crystal, space group, system, method, remark, E_vac − EF [eV]
Sc3Au2CuZn3, P-62m, "(10-10) surface, 18.2 Å film", vdW-DF, -, 3.25
TiCrC2 (titanium chromium carbide), P63/mmc, "(0001) face, top layer C, then Cr", r²SCAN, -, 6.35
Sr-Pt-Al compound SrPtAl2, Cmcm, "(010) face, top layer Sr, then 2 Al", r²SCAN, -, 2.28
Ta-Nb-V compound Ta3NbV, C2/m, "(100) face, 6.6 Å thick film", HSE, -, 3.61
TiSTe, R-3m, "2D sheet, 3-layer", rVV10, doubtful, 4.81
DyTiSi (dysprosium titanium silicide), P4/nmm, (001) face, r²SCAN, -, 2.79
Fe3B4 (iron boride), Immm, (101) face, r²SCAN, -, 5.02
DyAu3Al7, R-3c, "(01-12) surface, ending in half a plane of Al over Au, Al and Dy", r²SCAN, -, 4.39